| crystal | space group | case | observed | method | remark | formation energy [eV atom⁻¹] |
|---|---|---|---|---|---|---|
| Bi2Mn(TeO6)(SeO4)2 | P-31c | - | - | r²SCAN+rVV10 | - | -1.15 |
| Ag2BiSbS4 | Imma | - | - | DFT-r2SCAN | - | -0.25 |
| Cs2Hg2ThI6 | C2/m | - | - | r²SCAN+rVV10 | - | -1.23 |
| Ca<sub>3</sub>SeSi<sub>2</sub>C | #65 | - | - | TM | - | -0.47 |
| jadarite (NaLiHSiB<sub>3</sub>O<sub>8</sub>) | - | - | - | r²SCANh | - | -2.54 |
| Fe2O(SO4)2·8H2O | P-1 | - | - | r²SCAN+U | - | -1.26 |
| YRhSi<sub>2</sub> | #166 | - | - | DFT-r2SCAN | - | -0.95 |
| NaLuPd<sub>6</sub>O<sub>8</sub> | #200 | - | - | DFT-r2SCAN | - | -1.25 |
| Bi<sub>2</sub>O<sub>3</sub> | #45 | - | Bi2O3 (P21/c): formation enthalpy -577 kJ/mol (298 K) | DFT-HSE06 | - | -1.10 |
| R-phase BiFeO<sub>3</sub> | - | - | - | vdW-DF3-opt2 | - | -1.39 |
| CsRbTcO<sub>4</sub> | #11 | - | - | DFT-r2SCAN | - | -1.83 |
| Ca<sub>2</sub>Au | #139 | - | - | DFT-PBEsol | - | -0.55 |
| hexagonal Mn<sub>3</sub>Ge | #194 | - | - | r²SCANh | - | -0.08 |
| AuCu<sub>2</sub>Ag | #47 | - | - | PET-MAD-S 1.6 (machine-learned potential) | - | 0.03 |
| Rb3TeO3F3 | R3 | - | - | r²SCAN+D3(BJ) | doubtful: it includes the strain energy of another functional's geometry | -2.21 |
| Ba<sub>3</sub>FeMo<sub>2</sub>O<sub>9</sub> | #123 | - | - | DFT-r2SCAN | - | -2.58 |
| SrPbS<sub>2</sub>O<sub>8</sub> | #164 | - | - | DFT-r2SCAN | - | -1.94 |
| Ba<sub>2</sub>Au<sub>2</sub>Te<sub>2</sub>Se | #12 | - | - | DFT-r2SCAN | - | -1.23 |
| LaMgCo<sub>2</sub> | #38 | - | - | DFT-r2SCAN | - | 0.10 |
| α-Zn<sub>3</sub>(BO<sub>3</sub>)(PO<sub>4</sub>) | - | - | - | DFT-r2SCAN | - | -2.12 |
| PbGeN6Br2 | Pm | - | - | DFT (LDA) | doubtful: it includes the strain energy of another functional's geometry | -0.12 |
| Ba2Sr2BeO5 | C2/m | - | - | DFT-r2SCAN | - | -2.87 |
| Rb<sub>3</sub>(SeO<sub>4</sub>)<sub>2</sub> | #5 | - | - | DFT-r2SCAN | - | -1.28 |
| Cd<sub>2</sub>SiAs<sub>2</sub>Br<sub>2</sub> | #115 | - | - | r²SCAN+rVV10 | - | -0.45 |
| In3AlGa2P3Sb3 | P31m | P31m order with 33% unlike pairs | - | DFT-r2SCAN | - | -0.31 |
| K<sub>2</sub>ScNpTe<sub>4</sub> | #10 | - | - | r²SCAN+rVV10 | - | -1.44 |
| In<sub>3</sub>Sn<sub>2</sub>GeSb<sub>3</sub> | #146 | - | - | revTPSS | doubtful: it includes the strain energy of another functional's geometry | 0.01 |
| Ag<sub>3</sub>SbSe<sub>4</sub> | #31 | - | - | r²SCAN+rVV10 | - | -0.12 |
| Y<sub>2</sub>CoPt<sub>3</sub>Si<sub>4</sub> | #115 | - | - | DFT-PBEsol | - | -1.08 |
| AgSb | C2/m | - | - | DFT-r2SCAN | - | 0.11 |
| RbPaOS<sub>2</sub> | #11 | - | - | r²SCAN+rVV10 | - | -2.30 |
| UPt<sub>2</sub> | #63 | - | - | DFT-HSE06 | doubtful | -1.19 |